Simulation summary

When La2YScTe4 in P2/m is calculated with r2SCAN+rVV10, the spectral width of the hyperbolic regime is 0.00 eV and the ⟨ε2^inter⟩ (800–2500 nm) is 4.9.

When FeNi2Al3 intermetallic in No. 123 is calculated with DFT-r2SCAN, the spectral width of the hyperbolic regime is 0.00 eV and the ⟨ε2^inter⟩ (800–2500 nm) is 28.

We ran DFT-r2SCAN on Ca2Al3Sn in R-3m and found that its spectral width of the hyperbolic regime is 0.00 eV and its ⟨ε2^inter⟩ (800–2500 nm) is 40.

When Ag2Zn5Ga intermetallic in No. 107 is calculated with DFT-r2SCAN, the spectral width of the hyperbolic regime is 0.00 eV and the ⟨ε2^inter⟩ (800–2500 nm) is 71.

We ran DFT-r2SCAN on Sr2Ta2O5N in No. 123 and found that its spectral width of the hyperbolic regime is 0.15 eV and its ⟨ε2^inter⟩ (800–2500 nm) is 0.16.

We ran DFT-r2SCAN on ScZn3 intermetallic in No. 194 and found that its spectral width of the hyperbolic regime is 0.00 eV and its ⟨ε2^inter⟩ (800–2500 nm) is 55.

When Ni12ZnB5 in Immm is calculated with DFT-r2SCAN, the spectral width of the hyperbolic regime is 0.00 eV and the ⟨ε2^inter⟩ (800–2500 nm) is 60.

When calcium gold aluminum germanide (Ca2Au4Al3Ge) in No. 115 is calculated with DFT-r2SCAN, the spectral width of the hyperbolic regime is 0.00 eV and the ⟨ε2^inter⟩ (800–2500 nm) is 47.

We ran DFT-r2SCAN on Mg5Au2In2 in Cmce and found that its spectral width of the hyperbolic regime is 0.00 eV and its ⟨ε2^inter⟩ (800–2500 nm) is 59.

When calcium yttrium scandium sulfide (Ca3Y3ScS8) in No. 166 is calculated with DFT-r2SCAN, the spectral width of the hyperbolic regime is 0.04 eV and the ⟨ε2^inter⟩ (800–2500 nm) is 1.8.

When Rh2Zn5 intermetallic in No. 166 is calculated with DFT-r2SCAN, the spectral width of the hyperbolic regime is 0.00 eV and the ⟨ε2^inter⟩ (800–2500 nm) is 25.

When BaPt2GeSb in P21/m is calculated with DFT-r2SCAN, the spectral width of the hyperbolic regime is 0.00 eV and the ⟨ε2^inter⟩ (800–2500 nm) is 31.